tetragonal La₂RhPd₄Sb₃ in #115; DFT (r2SCAN); colour CIELAB (L*) 72; colour CIELAB (a*) 1; colour CIELAB (b*) 4; colour CIELAB (C*) 4
(20-1)-oriented monoclinic SrPd₃P₂ surface in #12; DFT (r2SCAN); work function 3.80 eV
monoclinic CuMgO₂ in #11; r2SCAN and HSE06; static dielectric constant 10.4
monoclinic CsKRuO₄ in #11; DFT (r2SCAN); energy above hull 27 meV/atom; cohesive energy 4.22 eV/atom; density 3.98 g/cm³
orthorhombic ordered GaAs₀.₂₅Sb₀.₇₅ in #25; r2SCAN50; volume 26.4 Å³/atom
orthorhombic LiCu₂PS₄ in #31; DD-RSH-CAM with spin-orbit coupling; calculated excess of the least direct gap over the band gap by DD-RSH-CAM 0.07 eV
orthorhombic Sc₂Te in #62, at 600 kelvin; DFT (r2SCAN) (remark: metallic, and in good metals electrons carry most of the heat; the lattice part leaves out scattering by electrons, so may be too high); lattice thermal conductivity 1.2 W/(m K); isotopically pure lattice thermal conductivity 1.2 W/(m K); lattice thermal conductivity in 100 nm grains 0.99 W/(m K); lattice thermal diffusivity 0.68 mm²/s; isochoric heat capacity 1.72 MJ/(m³ K); heat capacity weighted anharmonic linewidth percent of frequency 2.9
Ba3PtAg in Cmmm; DFT (r2SCAN); states at Fermi level with spin-orbit coupling 0.50 per eV per atom
NiPt3Si4 in P21/m, interstitial Li; DFT (r2SCAN); change of the cell's net moment with one Li atom added 0.00 μB
cubic ThP₂O₇ (thorium diphosphate) in #205, hole transport; r2SCAN + spin-orbit coupling (remark: The holes are so heavy that they may hop rather than move in bands, which the calculation assumes); highest power factor over relaxation time (300 K) 6.2 ×10¹⁰ W/(m K² s); highest power factor over relaxation time (600 K) 5.9 ×10¹⁰ W/(m K² s); highest power factor over relaxation time (900 K) 6.0 ×10¹⁰ W/(m K² s)
Y3CuSnSe7 in P63; r2SCAN+rVV10; bulk modulus 57 GPa
monoclinic Ni₉Al₁₇O₃₄ in #12; r2SCAN+U; formation energy -2.65 eV/atom
orthorhombic Ti₃W₂O₁₂ in #60; hybrid DFT (HSE06); electronic permittivity 4.16; refractive index 2.04; birefringence 0.054; reflectance below the gap 0.117; electronic polarisability 34.2 Å³ per formula unit
LuBiO2 in R-3m, -1.5% uniaxial strain along [0001]; DFT (PBEsol); density of states within about 0.2 eV of the Fermi level 0.130 states/eV per atom; energy relative to the unstrained cell 3.109 meV/atom; uniaxial stress, positive in tension -3.668 GPa
orthorhombic Ag₂AuSbS₄ in #31; DFT (r2SCAN); electron mass (along a) 0.17 m_e; electron mass (along b) 0.45 m_e; electron mass (along c) 0.70 m_e
V4Pd in Fmmm, at 12 GPa; hybrid DFT (HSE06); density of states within about 0.2 eV of the Fermi level 0.712 states/eV per atom; shear modulus (Hill average) 51.80 GPa; Young's modulus (Hill average) 145.4 GPa; Poisson's ratio (Hill average) 0.404; longitudinal speed of sound in a polycrystal 6.303 km/s; transverse speed of sound in a polycrystal 2.531 km/s